DFT-HSE06 predicts that the 1s core orbital of oxygen in monoclinic LaNbO4 has an E_B measured from E_VBM of 526.28 eV.
DFT-r2SCAN predicts that the 2p core orbital of zinc in Zn2SiO4 phase II (reference: zinc, in space group 194) has an E_B measured from E_VBM of 1019.75 eV, a core-level shift (CLS) of -2.05 eV, an initial-state CLS of -4.51 eV and a final-state relaxation component of ΔBE of 2.46 eV.
DFT-HSE06 gives the 2p3/2 core orbital of phosphorus in chalcopyrite CdSnP2 an E_B measured from E_VBM of 127.98 eV.
DFT-r2SCAN gives the Sb 3d core level of ZnSnSb2 (I-42d) (reference: antimony, in space group 166) an E_B measured from E_VBM of 527.83 eV, a core-level shift (CLS) of -0.37 eV, an initial-state CLS of -0.68 eV and a final-state relaxation component of ΔBE of 0.31 eV.
DFT-HSE06 predicts that the 1s core orbital of oxygen in monoclinic C9H15GdO12 (Cc) has an E_B measured from E_VBM of 529.15 eV.
DFT-r2SCAN predicts that the Al 2p core level of ScAlN2 (Pmc21) (reference: aluminium, in space group 225) has an E_B measured from E_VBM of 71.57 eV, a core-level shift (CLS) of -1.13 eV, an initial-state CLS of -2.70 eV and a final-state relaxation component of ΔBE of 1.57 eV.
DFT-r2SCAN predicts that the S 2p core level of Cu2ZnSnS4 (Pmn21) (reference: 2H-TaS2, in space group 194) has an E_B measured from E_VBM of 162.24 eV, a core-level shift (CLS) of 1.43 eV, an initial-state CLS of 1.02 eV and a final-state relaxation component of ΔBE of 0.40 eV.
DFT-r2SCAN predicts that the 3d core orbital of tin in cubic BaSnO3 (Pm-3m) (reference: white tin, in space group 141) has an E_B measured from E_VBM of 484.47 eV, a core-level shift (CLS) of -0.43 eV, an initial-state CLS of -2.11 eV and a final-state relaxation component of ΔBE of 1.68 eV.
DFT-HSE06 predicts that the Ge 3d5/2 core level of Ag2GeO3 (P212121) has an E_B measured from E_VBM of 29.61 eV.
DFT-r2SCAN predicts that the 3d core orbital of ruthenium in B20 RuSi (reference: ruthenium, in space group 194) has an E_B measured from E_VBM of 279.92 eV, a core-level shift (CLS) of -0.08 eV, an initial-state CLS of -0.44 eV and a final-state relaxation component of ΔBE of 0.36 eV.
DFT-HSE06 predicts that the 1s core orbital of oxygen in monoclinic BaSr4O5 (C2/m) has an E_B measured from E_VBM of 525.65 eV.
DFT-HSE06 predicts that the 3d5/2 core orbital of silver in tetragonal SrAg2V4O12 (P4/nbm) has an E_B measured from E_VBM of 363.46 eV.